crystal; symmetry; theory; minimum Cr–S interatomic distance [Å]; minimum Pb–S interatomic distance [Å]
Cr₃PbS₅; C2/m; r²SCAN; 2.35; 2.76